{"compound": "Mg2NiWO6", "space_group": "P2_1/c", "method": "HSE06", "largest sphere-integrated Ni moment magnitude [μ_B]": 1.70}